Computed values

Al1 N2 Zr4 in Cmcm / linear response in r²SCAN / total EPC strength: 0.39
ZrB12 (zirconium dodecaboride) in Fm-3m / linear response in r²SCAN / total EPC strength: 0.70